AlAg2GeTe4 [Pmn2_1, #31] by HSE -> calculated band gap 0.00 eV
AuMo5Ta6 [Immm, #71] by r²SCAN -> reflectance (450 nm) 56 %, reflectance (550 nm) 60 %, reflectance (633 nm) 61 %, reflectance (650 nm) 61 %
copper oxychloride [P2_1/m, #11], at 300 K by r2SCAN+rVV10 -> frequency below which heat is carried in 100 nm grains (50%) 75 cm-1, frequency below which heat is carried in 100 nm grains (90%) 205 cm-1
Al2SrSi2 [P6_3/mmc, #194] by r²SCAN -> states at the Fermi level per eV per atom of its element (Sr 4d) 0.092, states at the Fermi level per eV per atom of its element (Al 3p) 0.032, states at the Fermi level per eV per atom of its element (Si 3p) 0.16